{"formula": "Mg₆Ga₃Si₂Ge", "sg": "No. 5", "xc": "DFT (PBEsol)", "conventional cell volume (Z = 2) [Å³]": 461.6}
{"formula": "CsK₃Sc₂In₂O₈", "sg": "No. 12", "xc": "SevenNet-l3i5 (machine-learned potential)", "volume of the unit cell [Å³]": 490.7, "number of atoms in the cell": 32, "volume per atom [Å³]": 15.34}
{"formula": "HgZn₇Se₄S₄", "sg": "No. 6", "xc": "PET-MAD-S 1.6 (machine-learned potential)", "unit cell volume [Å³]": 350.8, "number of formula units Z": 1, "volume per atom [Å³]": 21.92}
{"formula": "Hf₉Pd₄Au", "sg": "No. 123", "xc": "DFT (r2SCAN)", "cell volume (Z = 1) [Å³]": 271.5}